Calculated properties

Formula & Space group & Case & Functional & Calculated electronic band gap [eV] \\
\hline
La2RhPdGe4 & Amm2 & (110) surface, 7.7 Å film & DFT (r2SCAN) & 0.00 \\